Calculated properties

orthorhombic PdBiAgSe3 in P212121, #19 / r2SCAN+rVV10 / n-type DOS effective mass 0.72 m₀ / CB effective density of states at 300 K 1.5e+19 per cm³ / ΔE to next CB 0.34 eV / mh 1.2 m₀ / hole DOS mass mdh 3.8 m₀ / effective density of states for holes at T = 300 K 1.9e+20 per cm³
BaAuScSe2S in Cmcm / r²SCAN / n-type DOS effective mass 1.1 m₀ / CB effective density of states at 300 K 3e+19 per cm³ / ΔE to next CB 0.01 eV / mh 0.61 m₀ / hole DOS mass mdh 0.73 m₀ / effective density of states for holes at T = 300 K 1.6e+19 per cm³
NaTbO2 in I41/amd / r²SCAN / n-type DOS effective mass 0.41 m₀ / CB effective density of states at 300 K 6.7e+18 per cm³ / ΔE to next CB 0.06 eV / mh 0.94 m₀ / hole DOS mass mdh 7.9 m₀ / effective density of states for holes at T = 300 K 5.6e+20 per cm³
orthorhombic WOTe7Cl5 in Pcca, #54 / r2SCAN+rVV10 / n-type DOS effective mass 3.3 m₀ / CB effective density of states at 300 K 1.5e+20 per cm³ / energy separation to the next conduction band of the same spin 0.08 eV / mh 12 m₀ / hole DOS mass mdh 6.5 m₀ / effective density of states for holes at T = 300 K 4.1e+20 per cm³
RbLuMnSe3 in Cmcm / r2SCAN+rVV10 / n-type DOS effective mass 6.2 m₀ / CB effective density of states at 300 K 3.9e+20 per cm³ / energy separation to the next conduction band of the same spin 0.01 eV / mh 2.5 m₀ / hole DOS mass mdh 5.0 m₀ / effective density of states for holes at T = 300 K 2.8e+20 per cm³
monoclinic RhH2F6 in C2/c, #15 / r2SCAN+rVV10 / n-type DOS effective mass 13 m₀ / CB effective density of states at 300 K 1.1e+21 per cm³ / energy separation to the next conduction band of the same spin 0.00 eV / E_CBM(opposite spin) − E_CBM 1.45 eV / mh 26 m₀ / hole DOS mass mdh 15 m₀
sulvanite VCu3S4 in P-43m, #215 / r²SCAN / n-type DOS effective mass 4.4 m₀ / CB effective density of states at 300 K 2.3e+20 per cm³ / ΔE to next CB 0.08 eV / mh 0.87 m₀ / hole DOS mass mdh 2.2 m₀ / effective density of states for holes at T = 300 K 7.9e+19 per cm³
CoCrO4 in Pnma / r2SCAN+U / n-type DOS effective mass 5.2 m₀ / CB effective density of states at 300 K 3e+20 per cm³ / energy separation to the next conduction band of the same spin 0.03 eV / mh 3.3 m₀ / hole DOS mass mdh 4.7 m₀ / effective density of states for holes at T = 300 K 2.5e+20 per cm³
trigonal KNiAu3C6N6 in P312, #149 / r²SCAN / n-type DOS effective mass 0.34 m₀ / CB effective density of states at 300 K 4.9e+18 per cm³ / energy separation to the next conduction band of the same spin 0.51 eV / E_CBM(opposite spin) − E_CBM 0.04 eV / mh 1.3 m₀ / hole DOS mass mdh 1.3 m₀
monoclinic MnHgBr3 in C2/m, #12 / r2SCAN+U+rVV10 / n-type DOS effective mass 2.0 m₀ / CB effective density of states at 300 K 7.3e+19 per cm³ / energy separation to the next conduction band of the same spin 0.28 eV / mh 3.3 m₀ / hole DOS mass mdh 6.0 m₀ / effective density of states for holes at T = 300 K 3.7e+20 per cm³
monoclinic NpPtBa2O6 in C2/m, #12 / r²SCAN / n-type DOS effective mass 4.3 m₀ / CB effective density of states at 300 K 2.2e+20 per cm³ / energy separation to the next conduction band of the same spin 0.29 eV / mh 1.7 m₀ / hole DOS mass mdh 3.9 m₀ / effective density of states for holes at T = 300 K 2e+20 per cm³
triclinic Pb2HIO6 in P1, #1 / r²SCAN / n-type DOS effective mass 1.1 m₀ / CB effective density of states at 300 K 2.9e+19 per cm³ / ΔE to next CB 2.32 eV / mh 1.7 m₀ / hole DOS mass mdh 3.1 m₀ / effective density of states for holes at T = 300 K 1.4e+20 per cm³
monoclinic Al10PtBa3O20 in C2/m, #12 / r²SCAN / n-type DOS effective mass 20 m₀ / CB effective density of states at 300 K 2.2e+21 per cm³ / ΔE to next CB 0.16 eV / mh 3.2 m₀ / hole DOS mass mdh 5.0 m₀ / effective density of states for holes at T = 300 K 2.8e+20 per cm³
triclinic BiHP4O12 in P-1, #2 / r²SCAN / n-type DOS effective mass 3.5 m₀ / CB effective density of states at 300 K 1.6e+20 per cm³ / ΔE to next CB 0.08 eV / mh 18 m₀ / hole DOS mass mdh 15 m₀ / effective density of states for holes at T = 300 K 1.5e+21 per cm³
hexagonal CuMgP in P63mc, #186 / r²SCAN / n-type DOS effective mass 2.3 m₀ / CB effective density of states at 300 K 8.9e+19 per cm³ / ΔE to next CB 0.23 eV / mh 0.51 m₀ / hole DOS mass mdh 0.87 m₀ / effective density of states for holes at T = 300 K 2e+19 per cm³
cubic Ce2O3 in Ia-3, #206 / r2SCAN+U / n-type DOS effective mass 0.49 m₀ / CB effective density of states at 300 K 8.6e+18 per cm³ / energy separation to the next conduction band of the same spin 0.37 eV / E_CBM(opposite spin) − E_CBM 0.21 eV / hole DOS mass mdh 28 m₀ / effective density of states for holes at T = 300 K 3.7e+21 per cm³
monoclinic C4H8N2O3 in P21, #4 / r2SCAN+rVV10 / n-type DOS effective mass 4.3 m₀ / CB effective density of states at 300 K 2.3e+20 per cm³ / ΔE to next CB 0.10 eV / mh 2.9 m₀ / hole DOS mass mdh 4.1 m₀ / effective density of states for holes at T = 300 K 2.1e+20 per cm³
rhombohedral TlCdN3O6 in R3, #146 / r²SCAN / n-type DOS effective mass 4.6 m₀ / CB effective density of states at 300 K 2.4e+20 per cm³ / ΔE to next CB 0.00 eV / mh 1.8 m₀ / hole DOS mass mdh 7.9 m₀ / effective density of states for holes at T = 300 K 5.5e+20 per cm³
Tl4VBr7 in C2/m / r2SCAN+U+rVV10 / n-type DOS effective mass 9.6 m₀ / CB effective density of states at 300 K 7.5e+20 per cm³ / energy separation to the next conduction band of the same spin 0.97 eV / mh 1.1 m₀ / hole DOS mass mdh 1.7 m₀ / effective density of states for holes at T = 300 K 5.5e+19 per cm³
tetragonal HfCrF6 in I4/mmm, #139 / r2SCAN+U / n-type DOS effective mass 5.2 m₀ / CB effective density of states at 300 K 2.9e+20 per cm³ / energy separation to the next conduction band of the same spin 1.18 eV / mh 3.0 m₀ / hole DOS mass mdh 6.5 m₀ / effective density of states for holes at T = 300 K 4.2e+20 per cm³
monoclinic BiYO2Se in P21/m, #11 / r²SCAN / n-type DOS effective mass 1.7 m₀ / CB effective density of states at 300 K 5.7e+19 per cm³ / ΔE to next CB 0.46 eV / mh 0.81 m₀ / hole DOS mass mdh 1.2 m₀ / effective density of states for holes at T = 300 K 3.3e+19 per cm³
Y2SnF8 in C2/m / r²SCAN / n-type DOS effective mass 1.4 m₀ / CB effective density of states at 300 K 4.2e+19 per cm³ / ΔE to next CB 1.34 eV / mh 2.7 m₀ / hole DOS mass mdh 5.2 m₀ / effective density of states for holes at T = 300 K 2.9e+20 per cm³
rhombohedral Np3NaRb3S8 in R-3m, #166 / r2SCAN+rVV10 / n-type DOS effective mass 6.1 m₀ / CB effective density of states at 300 K 3.8e+20 per cm³ / energy separation to the next conduction band of the same spin 0.06 eV / mh 8.9 m₀ / hole DOS mass mdh 5.5 m₀ / effective density of states for holes at T = 300 K 3.2e+20 per cm³
TlFe2S2 in Cmcm / r²SCAN / n-type DOS effective mass 7.0 m₀ / CB effective density of states at 300 K 4.7e+20 per cm³ / energy separation to the next conduction band of the same spin 0.00 eV / mh 1.6 m₀ / hole DOS mass mdh 7.4 m₀ / effective density of states for holes at T = 300 K 5.1e+20 per cm³
trigonal In2Y2SeS3 in P3m1, #156 / r2SCAN+rVV10 / n-type DOS effective mass 0.76 m₀ / CB effective density of states at 300 K 1.7e+19 per cm³ / ΔE to next CB 0.38 eV / mh 0.32 m₀ / hole DOS mass mdh 0.35 m₀ / effective density of states for holes at T = 300 K 5.3e+18 per cm³
NaPbAs in P63mc / r2SCAN+rVV10 / n-type DOS effective mass 0.89 m₀ / CB effective density of states at 300 K 2.1e+19 per cm³ / ΔE to next CB 1.17 eV / mh 0.35 m₀ / hole DOS mass mdh 1.3 m₀ / effective density of states for holes at T = 300 K 3.6e+19 per cm³
monoclinic C12H7Cl2NO6 in Pc, #7 / r2SCAN+rVV10 / n-type DOS effective mass 28 m₀ / CB effective density of states at 300 K 3.7e+21 per cm³ / ΔE to next CB 0.00 eV / mh 2.7 m₀ / hole DOS mass mdh 4.0 m₀ / effective density of states for holes at T = 300 K 2e+20 per cm³
orthorhombic Ag2GeTe2S in Cmc21, #36 / r2SCAN+rVV10 / n-type DOS effective mass 0.11 m₀ / CB effective density of states at 300 K 9.4e+17 per cm³ / ΔE to next CB 0.64 eV / mh 0.86 m₀ / hole DOS mass mdh 1.4 m₀ / effective density of states for holes at T = 300 K 4.2e+19 per cm³
hexagonal KCs2Sb in P63/mmc, #194 / r2SCAN+rVV10 / n-type DOS effective mass 0.21 m₀ / CB effective density of states at 300 K 2.4e+18 per cm³ / ΔE to next CB 1.46 eV / mh 1.9 m₀ / hole DOS mass mdh 4.0 m₀ / effective density of states for holes at T = 300 K 2e+20 per cm³
orthorhombic MoCsSbO6 in Ima2, #46 / r²SCAN / n-type DOS effective mass 6.4 m₀ / CB effective density of states at 300 K 4e+20 per cm³ / ΔE to next CB 0.23 eV / mh 3.0 m₀ / hole DOS mass mdh 4.4 m₀ / effective density of states for holes at T = 300 K 2.3e+20 per cm³
monoclinic TlGdC2O6 in C2/c, #15 / r²SCAN / n-type DOS effective mass 40 m₀ / CB effective density of states at 300 K 6.3e+21 per cm³ / energy separation to the next conduction band of the same spin 0.00 eV / mh 2.5 m₀ / hole DOS mass mdh 4.8 m₀ / effective density of states for holes at T = 300 K 2.6e+20 per cm³
InVF6 in R-3 / r2SCAN+U / n-type DOS effective mass 28 m₀ / CB effective density of states at 300 K 3.8e+21 per cm³ / energy separation to the next conduction band of the same spin 1.25 eV / E_CBM(opposite spin) − E_CBM 1.23 eV / mh 20 m₀ / hole DOS mass mdh 19 m₀